DFT results

Sr3AsO (Cmcm) by r2SCAN+rVV10 -> modulus of the oxygen nuclear quadrupole coupling e²Qq/h 0.703 MHz, highest nuclear quadrupole resonance frequency of oxygen 0.206 MHz
Sc4C7 (P2_1/c, No. 14) by r²SCAN -> elastic stiffness constant C44 67.7 GPa, elastic stiffness constant C55 76.2 GPa, elastic stiffness constant C66 82.5 GPa, elastic stiffness constant C15 5.0 GPa, elastic stiffness constant C25 5.1 GPa, elastic stiffness constant C35 -1.9 GPa
Ge2TeS (P21/m), electrons by HSE06 + SOC -> maximum power factor divided by relaxation time at 300 K with a Seebeck coefficient magnitude of at least 100 μV/K 8.8 ×10¹⁰ W/(m K² s)
Ir6Co5Fe (P2/m, No. 10) by r²SCAN -> ΔEf 0.03 eV per atom
amorphous Si63Zn19Ti18 oxide by r2SCAN+rVV10 (remark: a learned potential made the glass; this method failed its lab check; its conductivities tend to be low) -> κAF(600 K) 0.922 W m⁻¹ K⁻¹
AgBC4N4 (silver tetracyanoborate) (P-43m, No. 215) by r²SCAN -> elastic stiffness constant C11 38.8 GPa, elastic stiffness constant C12 35.6 GPa, elastic stiffness constant C44 4.8 GPa
film of orthorhombic NiB(010) on cubic HfO2(111) by r2SCAN+rVV10 (remark: this method failed a lab check: work of separation) -> ideal work of separation (W_sep) 0.90 J/m²
YScAsSb (R3m, No. 160) by PBEsol -> stiffness matrix element C13 58.82 GPa, stiffness matrix element C33 118.5 GPa, stiffness matrix element C44 63.39 GPa, Poisson's ratio (Voigt–Reuss–Hill average) 0.262, polycrystalline P-wave velocity 4.873 km s⁻¹, polycrystalline transverse sound velocity 2.768 km s⁻¹
AlPdTm (Pnma, No. 62) by r²SCAN -> resistivity × MFP, worst axis 26.3 ×10⁻¹⁶ Ω m²
ZnNi4Y2Ge3 (P-4m2, No. 115) by r²SCAN -> density of states at the Fermi level 0.56 per eV per atom
Ti2V2Ru (R-3m) by MACE-MPA-0 (machine-learned potential) -> ΔEf -0.21 eV per atom
PtY2 (C2/m, No. 12) by r²SCAN -> average volume per atom 26.3 Å3/atom
BaGe2O5 (barium digermanate) (Cmce, No. 64) by derived from AMSET without the carriers' screening of phonons (r2SCAN's bands fitted to HSE06's, with spin-orbit coupling), and from the phonons' Boltzmann equation (r2SCAN+rVV10) -> p-type zT_max at 600 K with κ_lat extrapolated from 300 K 0.026
PdBaAsO6 (P312, No. 149) by r²SCAN -> total magnetic moment per atom 0.11 μB per atom
MnSrSb (P4/nmm, No. 129), pressure: 4.5 GPa by r²SCAN -> bulk elastic modulus 64 GPa
In3ZnSc5 (P6_3/mcm, No. 193) by r²SCAN -> Sc 3d electron count per atom (filled states) 1.8, centroid of the occupied Sc 3d PDOS (EF = 0) -1.35 eV, Zn 3d electron count per atom (filled states) 10, centroid of the occupied Zn 3d PDOS (EF = 0) -7.36 eV, In 5s electron count per atom (filled states) 1.3, centroid of the occupied In 5s PDOS (EF = 0) -5.71 eV